{"formula": "CH₄ (methane)", "sg": "I4̄3m", "case": "at 1.5 GPa", "xc": "HSE06+D3", "remark": "doubtful: the pseudopotential, basis or grid may have caused an error", "lowest zone-center optical phonon frequency (negative if imaginary) [cm-1]": 208.6}
{"formula": "Al₂SSe₂", "sg": "C2/m", "xc": "r2SCAN+D3(BJ)", "lowest zone-center optical phonon frequency (negative if imaginary) [cm-1]": 37.71, "mean phonon thermal conductivity κph at a temperature of 300 K [W/(m·K)]": 5.449, "directionally averaged lattice thermal conductivity at 300 K without isotope scattering [W/(m·K)]": 5.536}
{"formula": "HgV₂O₆ (mercury(II) metavanadate)", "sg": "C2/m", "xc": "hybrid DFT (HSE06)", "lowest zone-center optical phonon frequency (negative if imaginary) [cm-1]": 64.04}
{"formula": "La₆SbPSe₄", "sg": "C2/m", "case": "on the lattice of La6AsPSe4", "xc": "DFT (r2SCAN)", "lowest zone-center optical phonon frequency (negative if imaginary) [cm-1]": 79.10}
{"formula": "SnSe (stannous selenide)", "sg": "P3m1", "xc": "r2SCAN+rVV10", "lowest zone-center optical phonon frequency (negative if imaginary) [cm-1]": 145.7}
{"formula": "Mg₂Hf₄CN", "sg": "P3̄m1", "xc": "hybrid DFT (HSE06)", "lowest zone-center optical phonon frequency (negative if imaginary) [cm-1]": 35.40}
{"formula": "RbKMgH₄", "sg": "I4mm", "xc": "DFT (PBEsol)", "lowest zone-center optical phonon frequency (negative if imaginary) [cm-1]": 94.59}
{"formula": "L12 titanium trialuminide", "xc": "DFT (PBEsol)", "lowest zone-center optical phonon frequency (negative if imaginary) [cm-1]": 262.5}
{"formula": "chalcopyrite copper indium disulfide", "case": "-3% biaxial strain in the (001) plane", "xc": "DFT (PBEsol)", "lowest zone-center optical phonon frequency (negative if imaginary) [cm-1]": 70.96, "mean phonon thermal conductivity κph at a temperature of 300 K [W/(m·K)]": 10.57, "κL (⊥ c, 300 K) [W/(m·K)]": 9.809, "c-axis lattice thermal conductivity at 300 K [W/(m·K)]": 12.10, "directionally averaged lattice thermal conductivity at 300 K without isotope scattering [W/(m·K)]": 10.64, "lab value": "unstrained CuInS2 (chalcopyrite, I-42d): thermal conductivity 0.037 W/(cm K)"}
{"formula": "Rb₂CdF₂Br₂", "sg": "I4/mmm", "xc": "hybrid DFT (HSE06)", "lowest zone-center optical phonon frequency (negative if imaginary) [cm-1]": 43.51}
{"formula": "ordered CuGaSe₀.₅Te₁.₅", "sg": "C2", "case": "-3.6% biaxial strain in the (001) plane", "xc": "hybrid DFT (HSE06)", "lowest zone-center optical phonon frequency (negative if imaginary) [cm-1]": 55.54}
{"formula": "RbPbP", "sg": "P63mc", "xc": "DFT (PBEsol)", "lowest zone-center optical phonon frequency (negative if imaginary) [cm-1]": 28.50}
{"formula": "LaPt₂Cu₂", "sg": "P4/mmm", "xc": "hybrid DFT (HSE06)", "lowest zone-center optical phonon frequency (negative if imaginary) [cm-1]": 57.71}
{"formula": "Hf₂TiSe₄S₂", "sg": "C2/m", "xc": "rVV10", "remark": "doubtful: differences from other cells or methods may come from unequal k-meshes, smearings or other settings", "lowest zone-center optical phonon frequency (negative if imaginary) [cm-1]": -80.08}
{"formula": "Ag₂CdGeTe₂Se₂", "sg": "C2", "case": "-1.5% biaxial strain in the (100) plane", "xc": "DFT (r2SCAN)", "lowest zone-center optical phonon frequency (negative if imaginary) [cm-1]": 27.15}
{"formula": "LiBeZrAu", "sg": "F4̄3m", "xc": "DFT (PBEsol)", "lowest zone-center optical phonon frequency (negative if imaginary) [cm-1]": 187.4, "mean phonon thermal conductivity κph at a temperature of 300 K [W/(m·K)]": 8.723, "directionally averaged lattice thermal conductivity at 300 K without isotope scattering [W/(m·K)]": 8.982}
{"formula": "SrBa2Br5Cl", "sg": "Cm", "xc": "PET-OMAD-S (machine-learned potential)", "lowest zone-center optical phonon frequency (negative if imaginary) [cm-1]": 46.32}
{"formula": "Hf₄ZrC₂N₃", "sg": "C2/m", "xc": "DFT (PBEsol)", "lowest zone-center optical phonon frequency (negative if imaginary) [cm-1]": 119.4}
{"formula": "ScInF₆", "sg": "Fm3̄m", "xc": "DFT (r2SCAN)", "lowest zone-center optical phonon frequency (negative if imaginary) [cm-1]": -32.72}
{"formula": "La2NiZn", "sg": "Fm-3m", "xc": "DFT (PBEsol)", "lowest zone-center optical phonon frequency (negative if imaginary) [cm-1]": 33.56}
{"formula": "Pb₂Si₃C₃", "sg": "Pm", "xc": "PET-OMat-S (machine-learned potential)", "lowest zone-center optical phonon frequency (negative if imaginary) [cm-1]": 12.57}
{"formula": "MgAg₂SiS₄", "sg": "I4̄", "xc": "DFT (r2SCAN)", "lowest zone-center optical phonon frequency (negative if imaginary) [cm-1]": 31.79, "mean phonon thermal conductivity κph at a temperature of 300 K [W/(m·K)]": 0.790, "κL (⊥ c, 300 K) [W/(m·K)]": 0.809, "c-axis lattice thermal conductivity at 300 K [W/(m·K)]": 0.750, "directionally averaged lattice thermal conductivity at 300 K without isotope scattering [W/(m·K)]": 0.793}
{"formula": "Cd₂OS", "sg": "P3m1", "xc": "DFT (r2SCAN)", "lowest zone-center optical phonon frequency (negative if imaginary) [cm-1]": 42.12}
{"formula": "Ta₄Nb₄Mo", "sg": "I4/mmm", "xc": "PET-OMAD-S (machine-learned potential)", "lowest zone-center optical phonon frequency (negative if imaginary) [cm-1]": 79.37}
{"formula": "TaCuGaAl", "sg": "Pmmm", "xc": "DFT (r2SCAN)", "lowest zone-center optical phonon frequency (negative if imaginary) [cm-1]": 120.4, "electron-phonon mass enhancement parameter λ": 0.164, "electron MFP at 300 K [nm]": 22.35}
{"formula": "MgAg2SnS4", "sg": "I-42m", "xc": "DFT (r2SCAN)", "lowest zone-center optical phonon frequency (negative if imaginary) [cm-1]": 47.14, "mean phonon thermal conductivity κph at a temperature of 300 K [W/(m·K)]": 1.085, "c-axis lattice thermal conductivity at 300 K [W/(m·K)]": 0.806}
{"formula": "VPt2Pd6", "sg": "Fmmm", "xc": "DFT (PBEsol)", "lowest zone-center optical phonon frequency (negative if imaginary) [cm-1]": 98.83}
{"formula": "LuGaO₃", "sg": "R3̄c", "xc": "DFT (r2SCAN)", "lowest zone-center optical phonon frequency (negative if imaginary) [cm-1]": -137.6, "⟨ε∞⟩": 4.251, "directionally averaged long-wavelength refractive index": 2.062, "birefringence Δn (ne − no)": -0.069}
{"formula": "PbNb₂O₆ (lead niobate)", "sg": "C2/m", "xc": "MACE-MPA-0 (machine-learned potential)", "lowest zone-center optical phonon frequency (negative if imaginary) [cm-1]": 50.76}
{"formula": "Cs2PtF4Cl2", "sg": "I4/mmm", "case": "+2% uniaxial strain along [001], other dimensions held", "xc": "DFT (PBEsol)", "lowest zone-center optical phonon frequency (negative if imaginary) [cm-1]": 13.51, "⟨ε∞⟩": 2.733, "directionally averaged long-wavelength refractive index": 1.653, "birefringence Δn (ne − no)": 0.123}
{"formula": "ordered NbAs₀.₂₅P₀.₇₅", "sg": "Pmm2", "case": "-4.5% biaxial strain in the (001) plane, other dimensions held", "xc": "DFT (PBEsol)", "lowest zone-center optical phonon frequency (negative if imaginary) [cm-1]": 81.22}
{"formula": "VWPd₂", "sg": "Cmmm", "xc": "DFT (PBEsol)", "lowest zone-center optical phonon frequency (negative if imaginary) [cm-1]": 86.94, "electron-phonon mass enhancement parameter λ": 0.487, "electron MFP at 300 K [nm]": 5.320}